Crystal  Symmetry  Case  lab value  Functional  Remark  Result
monoclinic MnFeCl<sub>4</sub>  C2/m, monoclinic  -  -  r2SCAN+U+rVV10 shifted to the HSE06 gap  -  long-wavelength index of refraction 1.86; ε<sub>∞</sub> 3.44; refractive index at a wavelength of 589 nm 1.89; Δn (long-wavelength limit) 0.064; birefringence Δn at 589 nm 0.071; V<sub>d</sub> 35
Zn2SiO4-V  Imma  -  refractive index = 1.75 (beta (modified spinel), at 589 nm, least principal value); Zn2SiO4 (willemite, R-3): size of the birefringence = 0.03 (at 589 nm)  HSE06  -  ε<sub>∞</sub> 3.46; n 1.86; linear birefringence 0.021; R (below E<sub>g</sub>) 0.090; high-frequency polarizability α<sub>∞</sub> 7.44 Å³ per formula unit
hexagonal Ti<sub>2</sub>RhCuAl<sub>2</sub>  P-6m2, hexagonal  -  -  LDA  -  average DOS within approximately ±0.2 eV of the Fermi level 0.824 states/eV per atom
orthorhombic TaV<sub>6</sub>W<sub>5</sub>  Immm, orthorhombic  -  -  r2SCAN  -  worst-axis resistivity scaling figure of merit ρ<sub>0</sub> × λ 7.19 ×10⁻¹⁶ Ω m²
tetragonal BaPt<sub>4</sub>CdB<sub>2</sub>  I-42m, tetragonal  -  -  r2SCAN  -  volumetric mass density 10.66 g/cm^3; decomposition energy (negative if stable) 11 meV/atom; cohesion energy 5.34 eV atom⁻¹; total density of states (TDOS) at E<sub>F</sub> 0.17 per eV per atom
trigonal Sr<sub>3</sub>P<sub>6</sub>O<sub>6</sub>N<sub>8</sub>  P-3, trigonal  N vacancy defect (Vac<sub>N</sub>), 6g, (x, y, z) = (0.03, 0.33, 0.39), μ<sub>i</sub> fixed by the compound's decomposition phases  -  r2SCAN with HSE06 band edges  further charges may be stable  formation energy with the Fermi level at midgap 2.21 eV
monoclinic GaAl<sub>3</sub>N<sub>4</sub>  Pm, monoclinic  at 300 kelvin  -  r2SCAN  -  κ<sub>ph</sub> ∥ a 120 W/mK; lattice contribution to the b-axis thermal conductivity 180 W/mK; lattice thermal conductivity along the c axis 130 W/mK
rhombohedral KBe<sub>2</sub>VF<sub>8</sub>  R-3, rhombohedral  -  -  r2SCAN+U  -  volume 12.7 Å3/atom